We ran r²SCAN+rVV10 on C14H10ClN3S (P-1) and found that its energy above hull is 279 meV/atom, its cohesive energy is 5.15 eV/atom and its density is 1.46 g/cm³.

When the 119Sn Mössbauer spectrum of Hf6TaSn (Pm-3) is calculated with r2SCAN, the isomer shift against CaSnO3 or SnO2 (Sn) is 1.53 mm/s and the quadrupole splitting (Sn) is 0.00 mm/s.

We ran revPBE+D3 on β-KBiSe2 and found that its formation energy is -0.83 eV per atom.

We ran r²SCAN with HSE06 band edges on the C_N defect in Zr3N4 (Pnma, No. 62) (Wyckoff 4c, x = 0.36, y = 0.25, z = 0.48, at equilibrium with the competing phases the host would decompose into) and found that its formation energy with Fermi level in mid gap is 2.25 eV.